First-principles data

| Formula | experiment | Theory | Remark | Result |
|---|---|---|---|---|
| In0.6875Al0.3125P/In0.25Al0.75As, coherently strained to (001)-oriented GaAs | - | HSE06 with spin–orbit coupling | - | ΔEc (In0.25Al0.75As relative to In0.6875Al0.3125P) -0.080 eV; ΔEv (In0.6875Al0.3125P relative to In0.25Al0.75As) -0.266 eV; theoretical energy gap of In0.6875Al0.3125P 2.137 eV; theoretical energy gap of In0.25Al0.75As 1.791 eV |
| KNbO3/PbTiO3, coherently strained to (001)-oriented KNbO3 | - | a dielectric-dependent hybrid with spin–orbit coupling | this method failed a lab check: barrier for electrons | ΔEc (PbTiO3 relative to KNbO3) 0.469 eV |
| Si0.875Ge0.125/Si0.1875Ge0.8125, coherently strained to (001)-oriented Si | - | HSE06 with spin–orbit coupling | - | ΔEc (Si0.1875Ge0.8125 relative to Si0.875Ge0.125) 0.267 eV; ΔEv (Si0.875Ge0.125 relative to Si0.1875Ge0.8125) -0.718 eV; theoretical energy gap of Si0.875Ge0.125 1.02 eV; theoretical energy gap of Si0.1875Ge0.8125 0.571 eV |
| AlP/In0.25Al0.75P, coherently strained to (001)-oriented GaAs0.3125P0.6875 | - | HSE06 with spin–orbit coupling | - | ΔEc (In0.25Al0.75P relative to AlP) 0.157 eV; ΔEv (AlP relative to In0.25Al0.75P) -0.204 eV; theoretical energy gap of AlP 2.180 eV; theoretical energy gap of In0.25Al0.75P 2.133 eV |
| AlAs0.5Sb0.5/Al0.375Ga0.625As0.375Sb0.625, coherently strained to (001)-oriented InP | - | HSE06 with spin–orbit coupling | - | ΔEc (Al0.375Ga0.625As0.375Sb0.625 relative to AlAs0.5Sb0.5) 0.027 eV; ΔEv (AlAs0.5Sb0.5 relative to Al0.375Ga0.625As0.375Sb0.625) -0.430 eV; theoretical energy gap of AlAs0.5Sb0.5 1.566 eV; theoretical energy gap of Al0.375Ga0.625As0.375Sb0.625 1.163 eV |
| La0.5Y0.5Sc0.75In0.25O3/PbTi0.5Ge0.5O3, coherently strained to (001)-oriented SrTiO3 | - | a dielectric-dependent hybrid with spin–orbit coupling | this method failed a lab check: barrier for electrons | ΔEc (PbTi0.5Ge0.5O3 relative to La0.5Y0.5Sc0.75In0.25O3) -2.538 eV |
| Cd0.9375Mg0.0625S0.5625Te0.4375/InAs, coherently strained to (110)-oriented InAs | - | HSE06 with spin–orbit coupling | this method failed a lab check: barrier for electrons | ΔEc (InAs relative to Cd0.9375Mg0.0625S0.5625Te0.4375) -0.564 eV |
| In0.9375Ga0.0625As/In0.6875Ga0.3125As, coherently strained to (001)-oriented InAs | - | HSE06 with spin–orbit coupling | - | ΔEc (In0.6875Ga0.3125As relative to In0.9375Ga0.0625As) 0.0153 eV; ΔEv (In0.9375Ga0.0625As relative to In0.6875Ga0.3125As) -0.0871 eV; theoretical energy gap of In0.9375Ga0.0625As 0.277 eV; theoretical energy gap of In0.6875Ga0.3125As 0.205 eV |
| In0.9375Ga0.0625As0.375P0.625/In0.5Al0.5As on InP(001) | - | HSE06 with spin–orbit coupling | - | ΔEc (In0.5Al0.5As relative to In0.9375Ga0.0625As0.375P0.625) 0.399 eV; ΔEv (In0.9375Ga0.0625As0.375P0.625 relative to In0.5Al0.5As) 0.059 eV; theoretical energy gap of In0.9375Ga0.0625As0.375P0.625 0.971 eV; theoretical energy gap of In0.5Al0.5As 1.429 eV |
| GaP/Al0.875Ga0.125P, coherently strained to (110)-oriented GaP | - | HSE06 with spin–orbit coupling | - | ΔEc (Al0.875Ga0.125P relative to GaP) -0.530 eV; ΔEv (GaP relative to Al0.875Ga0.125P) 0.503 eV; theoretical energy gap of GaP 2.22 eV; theoretical energy gap of Al0.875Ga0.125P 2.19 eV |
| GaAs0.3125P0.6875/In0.125Al0.0625Ga0.8125As, coherently strained to (001)-oriented GaAs | - | HSE06 with spin–orbit coupling | - | ΔEc (In0.125Al0.0625Ga0.8125As relative to GaAs0.3125P0.6875) -0.260 eV; ΔEv (GaAs0.3125P0.6875 relative to In0.125Al0.0625Ga0.8125As) -0.209 eV; theoretical energy gap of GaAs0.3125P0.6875 1.66 eV; theoretical energy gap of In0.125Al0.0625Ga0.8125As 1.19 eV |
| AlP/GaP, coherently strained to (001)-oriented Al0.125Ga0.875P | the interface of AlP with GaP (zincblende): valence band offset 0.55 eV (GaP's edge is the higher) | HSE06 with spin–orbit coupling | - | ΔEc (GaP relative to AlP) 0.601 eV; ΔEv (AlP relative to GaP) -0.603 eV; theoretical energy gap of AlP 2.21 eV; theoretical energy gap of GaP 2.21 eV |
| In0.625Al0.375As/GaAs0.25Sb0.75, coherently strained to (001)-oriented InP | - | HSE06 with spin–orbit coupling | - | ΔEc (GaAs0.25Sb0.75 relative to In0.625Al0.375As) 0.274 eV; ΔEv (In0.625Al0.375As relative to GaAs0.25Sb0.75) -0.789 eV; theoretical energy gap of In0.625Al0.375As 1.149 eV; theoretical energy gap of GaAs0.25Sb0.75 0.634 eV |
| GaAs0.25Sb0.75/AlAs, coherently strained to (110)-oriented In0.3125Ga0.6875As | - | HSE06 with spin–orbit coupling | - | ΔEc (AlAs relative to GaAs0.25Sb0.75) 0.0601 eV; ΔEv (GaAs0.25Sb0.75 relative to AlAs) 1.36 eV; theoretical energy gap of GaAs0.25Sb0.75 0.475 eV; theoretical energy gap of AlAs 1.90 eV |
| In0.1875Al0.625Ga0.1875N/In0.125Al0.875N, coherently strained to (0001)-oriented GaN | - | HSE06 with spin–orbit coupling | - | ΔEc (In0.125Al0.875N relative to In0.1875Al0.625Ga0.1875N) 0.483 eV; theoretical energy gap of In0.1875Al0.625Ga0.1875N 3.664 eV; theoretical energy gap of In0.125Al0.875N 4.338 eV |
| LaGaO3/KTa0.25Nb0.75O3, coherently strained to (001)-oriented KTa0.25Nb0.75O3 | - | a dielectric-dependent hybrid with spin–orbit coupling | this method failed a lab check: barrier for electrons | ΔEc (KTa0.25Nb0.75O3 relative to LaGaO3) -2.316 eV |